DFT results

We ran r2SCAN + spin-orbit coupling on Ag$_{5}$PTe$_{2}$S$_{4}$ (Amm2) (remark: The undoped crystal's own electrons and holes change the coefficient by 10 μV/K or more up to 10²⁰ per cm³ at 300 K, up to 10²¹ at 600 K and up to 10²¹ at 900 K, and the second set's often at heavier doping and lower temperature too. Those values, of which some even have their sign reversed, hang on the overlap, and on giving electrons and holes the same relaxation time. r2SCAN can close a real gap. HSE06 gives these bands a gap of 0.16 eV) and found that its intrinsic electrical conductivity in the c direction divided by the relaxation time at 300 K is 32 ×10¹⁸ per Ω m s, its intrinsic electrical conductivity in the c direction divided by the relaxation time at 600 K is 65 ×10¹⁸ per Ω m s and its intrinsic electrical conductivity in the c direction divided by the relaxation time at 900 K is 100 ×10¹⁸ per Ω m s.
When Au$_{4}$Ag$_{2}$Sr (I4/mmm) is calculated with DFT (r2SCAN), the ε$_{2}$ at 0.5 eV excluding the intraband (Drude) term is 19, the ε$_{2}$ at 0.75 eV excluding the intraband (Drude) term is 26, the ε$_{2}$ at 1 eV excluding the intraband (Drude) term is 20, the ε$_{2}$ at 1.25 eV excluding the intraband (Drude) term is 29, the ε$_{2}$ at 1.5 eV excluding the intraband (Drude) term is 31 and the ε$_{2}$ at 2 eV excluding the intraband (Drude) term is 15.
We ran DFT (r2SCAN) on CuHf2F11 (C2/c) and found that its modulus of rigidity is 46.4 GPa, its Young's modulus is 112 GPa, its Poisson ratio (ν) is 0.21, its ρ is 5.76 g/cm^3, its bulk modulus is 57.7 GPa and its A^U is 1.3.
We ran DFT (r2SCAN) on the (111) CuIrB surface (Fdd2) and found that its specific surface energy is 1.93 J/m².
We ran r2SCAN+rVV10 on NpTl$_{2}$NaCl$_{6}$ (C2/m) and found that its conduction-band effective mass at 5° from the a axis is 6.2 m_0, its electron mass parallel to the b-axis is 11 m_0 and its electron effective mass at 5° from the normal to the ab plane is 18 m_0.
We ran DFT (r2SCAN) on Ag$_{2}$ScY (Fm$\bar{3}$m) and found that its unscreened Drude plasma frequency ħω_p is 4.85 eV, its lowest plasmon frequency is 11.38 eV, its plasmonic quality factor −ε$_{1}$/ε$_{2}$ at 633 nm is 0.63, its solar absorptivity of the opaque material is 39 %, its fraction of daylight transmitted by a 10-nm-thick film is 53 % and its average imaginary part of the interband relative permittivity (800–2500 nm) is 26.
We ran DFT (PBEsol) on Mo$_{3}$Co (Immm) (ε_[001] = +1%, uniaxial) and found that its density of states N(E) averaged over approximately E$_{F}$ ± 0.2 eV is 1.064 states/eV per atom, its mean Fermi speed is 3.463 10⁵ m/s, its spin polarization around the Fermi energy is -21.09 %, its largest local magnetic moment (spin contribution) is 1.134 Bohr magnetons, its E$_{strain}$ is 0.921 meV atom⁻¹ and its uniaxial stress (+ tensile, − compressive) is 2.196 GPa.
We ran HSE06 + spin-orbit coupling on p-type carriers in MoLiS$_{2}$ (P$\bar{1}$) and found that its peak τ-scaled power factor σS²/τ at 300 K is 12 ×10¹⁰ W/(m K² s), its peak τ-scaled power factor σS²/τ at 600 K is 20 ×10¹⁰ W/(m K² s) and its peak τ-scaled power factor σS²/τ at 900 K is 25 ×10¹⁰ W/(m K² s).